First-principles data

Within BEEF-vdW, HfNbCN (space group P4/mmm) is found to have a unit cell volume of 46.17 Å³ and a number of formula units Z of 1.
Within DFT-PBEsol, KLiTa₂O₆ (space group R3) is found to have a unit cell volume (hexagonal axes, 30 atoms) of 369.5 Å³.
Ag₂Ga₂SeSTe₂ (space group C2) was studied in DFT-PBEsol, where its unit cell volume equals 412.6 Å³, its number of formula units Z equals 2 and its volume per atom equals 25.79 Å³.
TiSiN2O (space group Cc) was studied in SevenNet-l3i5 (machine-learned potential), where its unit cell volume (Z = 4) equals 288.4 Å³ and its volume per atom equals 14.42 Å³.
alpha-Si3N4 (space group P31c) was studied in DFT-PBEsol, where its unit cell volume (Z = 4) equals 294.9 Å³.
LaNbO₄ (space group I4₁/amd) was studied in DFT-HSE06, where its unit cell volume (24 atoms) equals 394.2 Å³ and its volume per atom equals 16.43 Å³.
Within DFT-r2SCAN, Rh₃PbB (space group Pm3̄m) is found to have a unit cell volume of 72.00 Å³, a number of formula units Z of 1 and a volume per atom of 14.40 Å³.
Ga2TeSe (space group P-6m2) was studied in r2SCAN+D4, where its unit cell volume (8 atoms) equals 221.2 Å³ and its volume per atom equals 27.66 Å³.
Ag2AuIrS4 (space group Pbam) was studied in DFT-r2SCAN, where its unit cell volume (Z = 2) equals 315.4 Å³ and its volume per atom equals 19.71 Å³.
BaAlF₅ (space group C2/c) was studied in DFT-r2SCAN, where its unit cell volume equals 392.3 Å³ and its number of atoms in the cell equals 28.
Within DFT-PBEsol, Cu₂GeSTe₂ (space group Cm) is found to have a unit cell volume of 278.5 Å³, a number of atoms in the cell of 12 and a volume per atom of 23.21 Å³.
HfZrO (space group P2/m) was studied in MACE-MPA-0 (machine-learned potential), where its unit cell volume (Z = 2) equals 94.19 Å³.